DFT-HSE06 predicts that LaSc2IrTe6 in Cmc21 has a strongest IR-active phonon frequency from the HSE06 hybrid functional of 200 1/cm, an IR intensity of the strongest mode (HSE06) of 1140 km/mol per formula unit, a volume-normalized sum of all IR mode intensities calculated with HSE06 of 9.82 km/mol per Å³, a strongest IR line intensity normalized to the sum of all IR intensities, calculated with HSE06 of 35 % and a frequency of the highest optical mode at Γ calculated with the HSE06 hybrid functional, neglecting LO–TO splitting of 238 1/cm.